Pt(110) on a CdO(100) substrate, coincidence cell 2
functional: r2SCAN+rVV10
shortest distance across the interface: 2.19 angstrom
interface dipole Δ: 1.26 eV

Ir<sub>2</sub>Si(001) on a KHoS<sub>2</sub>(0001) substrate
functional: r2SCAN+rVV10
shortest distance across the interface: 3.29 angstrom
interface dipole Δ: 3.07 eV

BeF<sub>2</sub>(10-10) on a Ca<sub>2</sub>SiO<sub>4</sub>(100) substrate
functional: r2SCAN+rVV10
shortest distance across the interface: 1.53 angstrom

Co<sub>2</sub>Al<sub>9</sub>(001) on a Ba<sub>3</sub>P<sub>4</sub>(110) substrate
functional: r2SCAN+rVV10
shortest distance across the interface: 2.18 angstrom